Calculated properties

With PBEsol, quasi-harmonic to first order, we obtain for NbP4 [C2/c] an orientationally averaged linear TEC α at T = 300 K (GGA-PBEsol) of 5.2 ×10⁻⁶ K⁻¹, a mean linear CTE (300–1000 K, PBEsol) of 6.2 ×10⁻⁶ K⁻¹, a Grüneisen γ (PBEsol, 300 K) of 0.94 and a PBEsol thermal pressure coefficient at 300 K of 1.94 MPa/K.
With HSE06@PBE, we obtain for antifluorite Li2Se (under 6 GPa pressure) a computed band gap Eg of 3.66 eV.